DFT results

According to r2SCAN with HSE06 band edges, V on Zn's site in kesterite Ag2ZnGeS4 (I-4) has an ε(2+/+) − E$_v$ of 0.12 eV, an E$_c$ − ε(2+/+) of 2.04 eV, an ε(+/0) − E$_v$ of 1.49 eV and an E$_c$ − ε(+/0) of 0.66 eV.
According to r2SCAN+rVV10, TaFrCl$_6$ (C2/c, no. 15) has a volume per atom of 29.0 Å^3/atom.
At the PBEsol+DMFT level, AlCr$_6$Ge (Pm$\bar{3}$, no. 200) shows a calculated bandgap energy of 0.00 eV.
At the DFT (r2SCAN) level, BaAgAuF6 (C2) shows a b-axis hole mass m$_h$,b of 0.88 mₑ, a hole effective mass at 14° from the normal to the ab plane of 4.6 mₑ and a m$_h$* (14° from a) of 5.4 mₑ.
At the r2SCAN + SOC level, CeBr$_3$F (Pmma, no. 51) shows a valence-band spin-splitting energy of 0.00 meV, a valence-band spin-splitting coefficient α of 0.00 eV Å, a conduction band spin-splitting energy of 0.00 meV and a conduction band spin splitting parameter α$_c$ of 0.00 eV Å.
At the r2SCAN+rVV10 level, Cd$_2$CaSb$_2$ (P$\bar{3}$m1, no. 164) (calculated at 300 K) shows a phonon frequency below which 50% of the heat is carried of 32 cm-1 and a phonon frequency below which 90% of the heat is carried of 63 cm-1.
According to PBE+D3, B20 CoSi (P213) has a spin magnetic moment of Co of 0.00 μB.
According to r2SCAN+rVV10, PdCs$_3$Cl$_5$ (P4/mbm, no. 127) has a ΔE$_{hull}$ of 12 meV/atom, an atomisation energy per atom of 3.31 eV atom⁻¹ and a D$_{calc}$ of 3.71 g/cc.
According to r2SCAN with HSE06 band edges, the Mn$_\text{i}$ defect in B4 zinc oxide (remark: further charges may be stable) has an E$_c$ − ε(4+/3+) of 2.36 eV and an E$_c$ − ε(3+/2+) of 1.95 eV.
According to SevenNet-l3i5 (machine-learned potential), ordered Sn$_{0.5}$Ge$_{0.125}$Si$_{0.375}$ (R3m, no. 160) has a frequency of the lowest Γ-point optical mode (negative values denote imaginary frequencies) of 25.21 cm-1.
According to DFT (r2SCAN), Zr2Ru5AlB2 (P4/mbm) has a magnitude of the Al quadrupole coupling constant of 3.09 MHz, a highest nuclear quadrupole resonance frequency of aluminum of 0.926 MHz, a main component V$_{zz}$ of the EFG tensor at B of 0.12 ×10²¹ V/m², an electric field gradient asymmetry η at the boron nucleus of 0.72, a magnitude of the B quadrupole coupling constant of 0.115 MHz and a highest nuclear quadrupole resonance frequency of boron of 0.062 MHz.
According to r2SCAN+rVV10, LaSbS3 (P21/c) has an elastic stiffness constant C$_{44}$ of 13.9 GPa, an elastic stiffness constant C$_{55}$ of 18.0 GPa, an elastic stiffness constant C$_{66}$ of 27.3 GPa, an elastic stiffness constant C$_{15}$ of -5.6 GPa, an elastic stiffness constant C$_{25}$ of 1.2 GPa and an elastic stiffness constant C$_{35}$ of -6.5 GPa.
According to hybrid DFT (HSE06), C4H10HgS2 (C2/c) has a calculated minimum vertical gap between the valence and conduction bands of 4.04 eV, a calculated energy gap including spin-orbit interaction of 3.95 eV and a calculated lowest direct energy gap with spin–orbit effects of 4.04 eV.
At the r2SCAN+U level, VBa$_2$O$_4$ (Pnma, no. 62) shows an electron effective mass along [100] of 1.7 mₑ, a m$_e$* along c of 12 mₑ and a conduction-band effective mass along b of 14 mₑ.
According to DFT (r2SCAN), Ti$_3$Mg$_2$O$_8$ (C2/m, no. 12) has a n(Ti 3d) per atom summed over filled states of 2.0, a centroid of the occupied Ti 3d PDOS (E$_{VBM}$ = 0) of -3.18 eV, a n(O 2p) per atom summed over filled states of 5.0 and a centroid of the occupied O 2p PDOS (E$_{VBM}$ = 0) of -2.32 eV.
At the DFT (r2SCAN) level, Ag$_8$Re (I4/mmm, no. 139) shows a frequency of the lowest Γ-point optical mode (negative values denote imaginary frequencies) of 87.04 cm-1.